Calculated properties

| crystal | symmetry | theory | result |
|---|---|---|---|
| Hg2P3Cl | C2/c | DFT-PBEsol | cell volume (24 atoms) 518.0 Å³ |
| Ba2ZnP2 | Ibam | r²SCAN+rVV10 | cell volume 564.4 Å³; number of atoms in the cell 20; volume per atom 28.22 Å³ |